Fe3Co3LiSi3Ge [R3m, #160] was studied in PBE (remark: another spin order may be lower), where its net moment equals 5.79 μB/formula unit.